formula; space group; functional; result
Ga₆GeTe₁₀; C2, No. 5; r2SCAN+rVV10; "b-axis hole effective mass 0.64 m_0; valence-band hole effective mass at an angle of 7° to c 0.84 m_0; hole effective mass mh* at 7° from the (100) normal 2.5 m_0"
NbAg₂RbBr₈; P1̄, No. 2; r2SCAN+rVV10; "m*h (21° off [11̄1̄]) 0.51 m_0; mh* along [111̄] 2.8 m_0; m*h (22° off [11̄1]) 8.5 m_0"
MnV(PO4)2F2; P-1; r2SCAN+U; "b-axis hole effective mass 2.0 m_0; hole effective mass mh* at 6° from the (100) normal 15 m_0; hole effective mass at 12° from the normal to the ab plane 39 m_0"
Sc₅RbTe₈; C2/m, No. 12; r2SCAN+rVV10; "b-axis hole effective mass 0.18 m_0; hole effective mass mh* at 6° from the (100) normal 0.38 m_0; valence-band hole effective mass at an angle of 6° to c 1.1 m_0"
C₄H₁₄N₁₆O₂; P1̄, No. 2; r2SCAN+rVV10; "mh at 2° to [100] 4.5 m_0; m*h (8° off [111]) 26 m_0"
NaLiZn2F6; C2/c; r²SCAN; "hole effective mass mh* at 2° from the (100) normal 2.0 m_0; b-axis hole effective mass 7.5 m_0; valence-band hole effective mass at an angle of 2° to c 10 m_0"
CoCu₂GeSe₄; Pmn2₁, No. 31; r²SCAN; "effective mass of holes in the a direction 0.48 m_0; mh* (∥ c) 2.4 m_0; b-axis hole effective mass 4.4 m_0"
Sc₃RbO₅; Pnma, No. 62; r²SCAN; "b-axis hole effective mass 2.9 m_0; mh* (∥ c) 4.5 m_0; effective mass of holes in the a direction 9.9 m_0"
BaH₂S₈; P1̄, No. 2; r2SCAN+rVV10; "m*h (3° off [11̄0]) 0.70 m_0; m*h (16° off [110]) 2.3 m_0; valence-band hole effective mass at an angle of 4° to c 3.5 m_0"
HfTh₂Ca₃P₆; C2/m, No. 12; r²SCAN; "effective mass of holes in the a direction 0.40 m_0; b-axis hole effective mass 0.41 m_0; mh* (⊥ ab plane) 0.71 m_0"
CoZnGeO₄; Cmcm, No. 63; r2SCAN+U; "mh* (∥ c) 5.9 m_0; b-axis hole effective mass 7.2 m_0; effective mass of holes in the a direction 19 m_0"
Ag2AlTi2S6; C2/m; r²SCAN; "b-axis hole effective mass 1.1 m_0; mh at 14° to [100] 13 m_0; hole effective mass at 14° from the normal to the ab plane 30 m_0"